Simulation summary

r²SCAN predicts that LaAg2Al [Pnma, #62] has a nearest-neighbour Ag–Al distance of 2.67 Å and a nearest-neighbour La–Ag distance of 3.16 Å.